Simulation summary

Task: estimate the PBEsol result for a neutral tin monovacancy (V_Sn) (site 5 of 5) in Au6AgSn5 [Pm] (24-atom cell, chemical potentials of the pure elements).
Answer: ΔEf 1.62 eV

Q: What does PET-OMat-S (machine-learned potential) give for neutral antisite silicon on the manganese sublattice (Si_Mn) (site 2 of 4) in Mn13Si3 [Pm-3m] (Si-rich limit, 32-atom supercell)?
A: The ΔEf is -2.10 eV.

Task: estimate the MACE-MPA-0 (machine-learned potential) result for neutral antisite ruthenium on the silicon sublattice (Ru_Si) (site 1 of 2) in RuCoNi2Si8 [I4/mmm] (24-atom cell, chemical potentials of the pure elements).
Answer: ΔEf 0.63 eV

Q: What does r2SCAN give for a neutral vanadium monovacancy (v_V) in A15 V3Ir (μ_V at the V-rich limit)?
A: The ΔEf is 3.40 eV.